Computed values

PBEsol+DMFT gives orthorhombic V₃Mn₆AlGa₂ (space group Immm) a γ of 121.4 mJ/(mol K²).
PBEsol+DMFT predicts that a (110) film of Ir₄Co₅ (slab thickness ca. 11 Å, Miller indices {100} in the underlying cubic lattice, Rh substitution at the outermost Co positions) has a γ of 49.869 mJ/(mol K²).
PBEsol+DMFT gives a (11-20) film of VO (about 9 Å thick, with Se for the outermost O) a γ of 5.866 mJ/(mol K²).
PBEsol+DMFT predicts that SrMnGa3 (space group Pm-3m) has a γ of 3.265 mJ/(mol K²).
PBEsol+DMFT predicts that D019 WCo₃ (space group P6₃/mmc) (+1.6% isotropic strain within the (10-10) plane) has a γ of 18.924 mJ/(mol K²).
PBEsol+DMFT gives orthorhombic Co₂Al₂SnSi (space group Imma) a γ of 14.202 mJ/(mol K²).
PBEsol+DMFT gives the (110) surface plane of half-Heusler TmNiSb (4.4 Å thick) a γ of 2.184 mJ/(mol K²).
PBEsol+DMFT gives tetragonal Co₄Ga₃Ge (space group P4/mmm) (+1% uniaxial deformation along [110], cell otherwise fixed) a γ of 33.784 mJ/(mol K²).
PBEsol+DMFT gives the (100) surface plane of tetragonal TaCo₄Ga₃ (space group I4/mmm) (6.1 Å thick) a γ of 18.080 mJ/(mol K²).
PBEsol+DMFT gives MoPt2Ni2 (space group C2/m) a γ of 11.700 mJ/(mol K²).
PBEsol+DMFT gives orthorhombic CoNiAgCu (space group Pmm2) (-1% uniaxial strain parallel to [001]) a γ of 99.04 mJ/(mol K²).
PBEsol+DMFT gives orthorhombic TaV₃Pt₈Ni₄ (space group I222) a γ of 44.80 mJ/(mol K²).